Simulation summary

Q: What does r2SCAN meta-GGA give for SrZnAsO in P-3m1 (T/K = 600)?
A: The lattice contribution to the thermal conductivity is 4.0 W/m·K, the κL (isotopically pure) is 4.0 W/m·K, the κ_lat (grain size 100 nm) is 2.7 W/m·K, the lattice thermal diffusivity αL is 1.9 mm²/s, the CV is 2.06 MJ/(m³ K) and the heat-capacity-weighted anharmonic phonon linewidth as a percentage of frequency is 5.1.

Q: What does r2SCAN meta-GGA give for Mg2CoCr3S8 (magnesium cobalt chromium sulfide) in R-3m (T/K = 600)?
A: The lattice contribution to the thermal conductivity is 9.2 W/m·K, the κL (isotopically pure) is 9.3 W/m·K, the κ_lat (grain size 100 nm) is 5.4 W/m·K, the lattice thermal diffusivity αL is 4.2 mm²/s, the CV is 2.18 MJ/(m³ K) and the heat-capacity-weighted anharmonic phonon linewidth as a percentage of frequency is 1.1.